DFT results

With DFT (PBEsol), we obtain for Pd2LaSi (space group R-3m, rhombohedral) a lowest optical phonon at the zone centre (negative if imaginary) of 86.25 cm⁻¹.
Calculations on GePb2Si2C4Sn (space group P1) (-1% uniaxial strain along [001]) with DFT (PBEsol) yield a lowest optical phonon at the zone centre (negative if imaginary) of 84.46 cm⁻¹.
Calculations on O1-NiO2 (sheared by +1.2% between the [1-100] and [0001] axes) with r2SCAN+D3(BJ) yield a lowest optical phonon at the zone centre (negative if imaginary) of 532.2 cm⁻¹.
Calculations on MnP-type NiSi (+2% strain along [100], no Poisson relaxation) with DFT (r2SCAN) yield a lowest optical phonon at the zone centre (negative if imaginary) of 159.6 cm⁻¹.
Calculations on Ni3Ba (space group R-3m, rhombohedral) with DFT (PBEsol) yield a lowest optical phonon at the zone centre (negative if imaginary) of 48.08 cm⁻¹.
Calculations on Ag2Zr8InMg (space group I4/mmm, tetragonal) (using the MgInZr8Cu2 cell parameters) with DFT (PBEsol) yield a lowest optical phonon at the zone centre (negative if imaginary) of 73.83 cm⁻¹.
With DFT (r2SCAN), we obtain for Cu2CdSiS2Se2 (space group Fmm2) (at 1 GPa) a lowest optical phonon at the zone centre (negative if imaginary) of 49.39 cm⁻¹.
Calculations on AgLaSi (space group I4_1md, tetragonal) with MACE-MPA-0 (machine-learned potential) yield a lowest optical phonon at the zone centre (negative if imaginary) of 65.40 cm⁻¹.